formula  space group  method  result
V3AsN  Cmcm  DFT (PBEsol)  unit cell volume 231.4 Å³; number of formula units Z 4
tetragonal Sc5SiSe4  I4/m  r2SCAN meta-GGA  unit cell volume (20 atoms) 409.6 Å³; volume per atom 20.48 Å³
cubic ZrSiO4  F-43m  SevenNet-0 (machine-learned potential)  unit cell volume 575.8 Å³; number of formula units Z 4; volume per atom 23.99 Å³
Y4Sc2WO12  P1  vdW-DF2  unit cell volume (19 atoms) 259.7 Å³; volume per atom 13.67 Å³
rhombohedral SrRaSe2  R-3m  DFT (PBEsol)  unit cell volume (hexagonal axes, 12 atoms) 406.7 Å³
CaHgAs  P63/mmc  DFT (PBEsol)  unit cell volume (6 atoms) 141.9 Å³; volume per atom 23.66 Å³
trigonal Tl2Se  P-3m1  r2SCAN+rVV10  unit cell volume 94.47 Å³; number of atoms in the cell 3; volume per atom 31.49 Å³
MnS  R-3m  SevenNet-0 (machine-learned potential)  unit cell volume (hexagonal axes, Z = 3) 101.1 Å³; volume per atom 16.84 Å³
tetragonal CuNiCo5  I4mm  DFT (PBEsol)  unit cell volume (Z = 2) 147.5 Å³
monoclinic BiSb3Te6  Pm  SCAN+rVV10  unit cell volume (Z = 1) 328.8 Å³
CaPt2AuB  P4/nmm  r2SCAN meta-GGA  unit cell volume (10 atoms) 162.6 Å³
rutile CrO2  P42/mnm  DFT (PBE)  unit cell volume 57.72 Å³; number of atoms in the cell 6; volume per atom 9.620 Å³
orthorhombic WMnTbO6  Pna21  r2SCAN+U  unit cell volume (Z = 4) 419.0 Å³
tetragonal LiBSiO4  I-4  r2SCAN meta-GGA  unit cell volume 131.7 Å³; number of atoms in the cell 14; volume per atom 9.405 Å³
monoclinic Mo4Bi3YN12  C2  DFT (PBEsol)  unit cell volume (Z = 2) 616.6 Å³
D022 Ni3V  -  r2SCAN meta-GGA  unit cell volume 86.80 Å³; number of formula units Z 2